Calculated properties

Task: estimate the r²SCAN result for CrRh4Ga3 [R-3m].
Answer: log moment slope with log volume 0.73 and hydrostatic bulk modulus 205 GPa

Task: estimate the r²SCAN result for Mg3FeAl9Si5 [P-62m].
Answer: states at the Fermi level per eV per atom of its element (Fe 3d) 0.31, states at the Fermi level per eV per atom of its element (Al 3p) 0.15 and states at the Fermi level per eV per atom of its element (Si 3p) 0.19

Q: What does r²SCAN give for NbV2W [Fm-3m]?
A: The interband ε2 (0.5 eV) is 34, the interband ε2 (0.75 eV) is 13, the interband ε2 (1 eV) is 11, the interband ε2 (1.25 eV) is 17, the interband ε2 (1.5 eV) is 17 and the interband ε2 (2 eV) is 26.

Q: What does BLYP give for SrPdP(11-20) surface [P63/mmc] (6.1 Å film) (remark: doubtful: it includes the strain energy of another functional's geometry)?
A: The surface energy is 0.76 J/m².

Q: What does r2SCAN+U give for Bi2CoFeO6 [P4mm]?
A: The mean Bader charge (Bi) is 1.95 e, the mean Bader charge (Co) is 1.65 e, the mean Bader charge (Fe) is 1.84 e and the mean Bader charge (O) is -1.23 e.

Q: What does r2SCAN with HSE06 band edges give for Al on Si's site in La2SiO5 [P21/c] (remark: further charges may be stable)?
A: The zero phonon line (electron capture at charge 0) is 5.26 eV, the relaxation energy (electron capture at charge 0) is 1.33 eV, the mean phonon energy (electron capture at charge 0) is 49 meV, the lower bound on the Huang Rhys factor (electron capture at charge 0) is 26.9, the classical barrier to nonradiative capture (electron capture at charge 0) is 2.92 eV and the emission peak if radiative (electron capture at charge 0) is 3.94 eV.

Q: What does r2SCAN+rVV10 give for CaEu2AsBr3 [P4/mmm]?
A: The plasma frequency is 0.39 eV, the rms Fermi velocity is 2.08 ×10⁵ m/s, the resistivity times mean free path is 835 ×10⁻¹⁶ Ω m², the lowest plasma frequency is 0.17 eV, the highest plasma frequency is 0.46 eV and the resistivity times mean free path along best axis is 637 ×10⁻¹⁶ Ω m².

Task: estimate the r²SCAN result for Rb3La2PuO6 [C2/m].
Answer: energy above hull 5 meV/atom, cohesive energy 5.31 eV/atom, density 6.26 g/cm³ and formation energy with spin-orbit coupling -2.771 eV/atom

Q: What does r²SCAN give for Zr2Ni3AgAl2 [P3m1]?
A: The states at the Fermi level is 0.32 per eV per atom.

Q: What does r²SCAN give for ErV2Al20 [Fd-3m]?
A: The shear modulus is 65 GPa and the Young's modulus is 161 GPa.

Task: estimate the r2SCAN with HSE06 band edges result for antisite Mo on the Mg sublattice in β-MgMoO4 (site 4i at 0.2 0 0.36).
Answer: transition level above valence band (+3/+2) 1.24 eV, transition level below conduction band (+3/+2) 3.95 eV, transition level above valence band (+2/+1) 2.23 eV and transition level below conduction band (+2/+1) 2.97 eV

Task: estimate the r2SCAN+rVV10 result for Ta3CSe3 [R-3].
Answer: resistivity times mean free path along worst axis 56.1 ×10⁻¹⁶ Ω m²

Task: estimate the r²SCAN result for thortveitite-type Sc2Si2O7 (at 600 K).
Answer: lattice thermal conductivity 4.8 W/(m K), isotopically pure lattice thermal conductivity 4.8 W/(m K), lattice thermal conductivity in 100 nm grains 3.9 W/(m K), lattice thermal diffusivity 1.5 mm²/s, isochoric heat capacity 3.15 MJ/(m³ K) and heat capacity weighted anharmonic linewidth percent of frequency 4.2

Q: What does r2SCAN+rVV10 give for ScGeSbTe4 [Pnma] (temperature: 300)?
A: The lattice thermal conductivity along c at 300 K by the Boltzmann equation in r2SCAN is 0.80 W/(m K).

Task: estimate the r²SCAN result for ZnIn2GeN4 [Pmn21].
Answer: energy of formation -0.20 eV per atom

Task: estimate the r2SCAN+rVV10 result for ScAs3S6 [P-1].
Answer: energy of formation -0.63 eV per atom